DFT results

According to r2SCAN, BaZnV2O7 (P21/c) (at 300 K) has a frequency below which heat is carried in 100 nm grains (50%) of 59 cm-1 and a frequency below which heat is carried in 100 nm grains (90%) of 679 cm-1.
According to r2SCAN, layered LiCrO₂ (R-3m) has a density of 4.36 g/cm³ and a cohesive energy of 5.12 eV/atom.